Calculated properties

Q: What does r²SCAN give for RhPtAs [F-43m, #216]?
A: The volume-normalized absorption cross section of a small nanosphere in water (400–700 nm) is 16 μm²/μm³ and the volume-normalized absorption cross section of a small nanosphere in water (700–1350 nm) is 5.0 μm²/μm³.

Task: estimate the r²SCAN result for Ag6In [R-3, #148].
Answer: volume-normalized absorption cross section of a small nanosphere in water (400–700 nm) 28 μm²/μm³ and volume-normalized absorption cross section of a small nanosphere in water (700–1350 nm) 1.2 μm²/μm³

Task: estimate the r²SCAN result for LaNiAuAl2 [P4/nmm].
Answer: volume-normalized absorption cross section of a small nanosphere in water (400–700 nm) 22 μm²/μm³ and volume-normalized absorption cross section of a small nanosphere in water (700–1350 nm) 6.5 μm²/μm³

Task: estimate the r²SCAN result for ScPd3Au3 [R-3, #148].
Answer: volume-normalized absorption cross section of a small nanosphere in water (400–700 nm) 15 μm²/μm³ and volume-normalized absorption cross section of a small nanosphere in water (700–1350 nm) 5.4 μm²/μm³

Task: estimate the r2SCAN+rVV10 result for Ag2ZnAlSe4 [I-4].
Answer: volume-normalized absorption cross section of a small nanosphere in water (400–700 nm) 2.8 μm²/μm³ and volume-normalized absorption cross section of a small nanosphere in water (700–1350 nm) 14 μm²/μm³

Task: estimate the r²SCAN result for Li3ScCd4 [P4/mmm, #123].
Answer: volume-normalized absorption cross section of a small nanosphere in water (400–700 nm) 18 μm²/μm³ and volume-normalized absorption cross section of a small nanosphere in water (700–1350 nm) 4.3 μm²/μm³

Q: What does r²SCAN give for BaPdAgGe2 [I-4m2, #119]?
A: The volume-normalized absorption cross section of a small nanosphere in water (400–700 nm) is 24 μm²/μm³ and the volume-normalized absorption cross section of a small nanosphere in water (700–1350 nm) is 8.2 μm²/μm³.

Q: What does r²SCAN give for Cu4Si [I4/m, #87]?
A: The volume-normalized absorption cross section of a small nanosphere in water (400–700 nm) is 23 μm²/μm³ and the volume-normalized absorption cross section of a small nanosphere in water (700–1350 nm) is 2.1 μm²/μm³.

Q: What does r²SCAN give for Hf6CoAs2 [P-62m, #189]?
A: The volume-normalized absorption cross section of a small nanosphere in water (400–700 nm) is 14 μm²/μm³ and the volume-normalized absorption cross section of a small nanosphere in water (700–1350 nm) is 4.3 μm²/μm³.

Task: estimate the r²SCAN result for NbRh [P4/mmm, #123].
Answer: volume-normalized absorption cross section of a small nanosphere in water (400–700 nm) 9.8 μm²/μm³ and volume-normalized absorption cross section of a small nanosphere in water (700–1350 nm) 4.9 μm²/μm³

Q: What does r²SCAN give for PrCu2Si2 [I4/mmm, #139]?
A: The volume-normalized absorption cross section of a small nanosphere in water (400–700 nm) is 15 μm²/μm³ and the volume-normalized absorption cross section of a small nanosphere in water (700–1350 nm) is 6.7 μm²/μm³.

Task: estimate the r²SCAN result for ScHfIr6 [P4/mmm].
Answer: volume-normalized absorption cross section of a small nanosphere in water (400–700 nm) 13 μm²/μm³ and volume-normalized absorption cross section of a small nanosphere in water (700–1350 nm) 4.1 μm²/μm³

Task: estimate the r²SCAN result for Ti2Sn [P63/mmc, #194].
Answer: volume-normalized absorption cross section of a small nanosphere in water (400–700 nm) 15 μm²/μm³ and volume-normalized absorption cross section of a small nanosphere in water (700–1350 nm) 5.5 μm²/μm³

Task: estimate the r²SCAN result for Rh3ZnAl2 [P4/mmm, #123].
Answer: volume-normalized absorption cross section of a small nanosphere in water (400–700 nm) 17 μm²/μm³ and volume-normalized absorption cross section of a small nanosphere in water (700–1350 nm) 7.1 μm²/μm³

Task: estimate the r²SCAN result for La4Pd [I4/m, #87].
Answer: volume-normalized absorption cross section of a small nanosphere in water (400–700 nm) 19 μm²/μm³ and volume-normalized absorption cross section of a small nanosphere in water (700–1350 nm) 4.2 μm²/μm³

Q: What does r²SCAN give for Ca3Zn2In2 [Cmmm]?
A: The volume-normalized absorption cross section of a small nanosphere in water (400–700 nm) is 28 μm²/μm³ and the volume-normalized absorption cross section of a small nanosphere in water (700–1350 nm) is 4.6 μm²/μm³.

Q: What does r2SCAN+rVV10 give for Sr6Sn2NSe [Fm-3m]?
A: The volume-normalized absorption cross section of a small nanosphere in water (400–700 nm) is 9.1 μm²/μm³ and the volume-normalized absorption cross section of a small nanosphere in water (700–1350 nm) is 3.9 μm²/μm³.

Q: What does r²SCAN give for Ca2YZn4Si4 [Immm, #71]?
A: The volume-normalized absorption cross section of a small nanosphere in water (400–700 nm) is 11 μm²/μm³ and the volume-normalized absorption cross section of a small nanosphere in water (700–1350 nm) is 7.6 μm²/μm³.

Task: estimate the r²SCAN result for Au4Ga2Sn [R-3m, #166].
Answer: volume-normalized absorption cross section of a small nanosphere in water (400–700 nm) 11 μm²/μm³ and volume-normalized absorption cross section of a small nanosphere in water (700–1350 nm) 2.3 μm²/μm³

Task: estimate the r²SCAN result for CrMnFeSb [F-43m, #216].
Answer: volume-normalized absorption cross section of a small nanosphere in water (400–700 nm) 9.3 μm²/μm³ and volume-normalized absorption cross section of a small nanosphere in water (700–1350 nm) 3.0 μm²/μm³

Task: estimate the r²SCAN result for SrRu2Ga2C [P4/mmm].
Answer: volume-normalized absorption cross section of a small nanosphere in water (400–700 nm) 17 μm²/μm³ and volume-normalized absorption cross section of a small nanosphere in water (700–1350 nm) 5.3 μm²/μm³

Task: estimate the r²SCAN result for LaPt7Sb2P2 [I4/mmm, #139].
Answer: volume-normalized absorption cross section of a small nanosphere in water (400–700 nm) 14 μm²/μm³ and volume-normalized absorption cross section of a small nanosphere in water (700–1350 nm) 4.3 μm²/μm³

Task: estimate the r²SCAN result for Mg6Zn7 [R-3m, #166].
Answer: volume-normalized absorption cross section of a small nanosphere in water (400–700 nm) 6.0 μm²/μm³ and volume-normalized absorption cross section of a small nanosphere in water (700–1350 nm) 1.7 μm²/μm³

Q: What does r²SCAN give for Y6Si2Se3S [C2/m]?
A: The volume-normalized absorption cross section of a small nanosphere in water (400–700 nm) is 18 μm²/μm³ and the volume-normalized absorption cross section of a small nanosphere in water (700–1350 nm) is 13 μm²/μm³.